BaCd₂P₂ (barium cadmium phosphide) (P-3m1) by PET-OMAD-S (machine-learned potential) => S(298.15 K) 191.05 J/(mol K)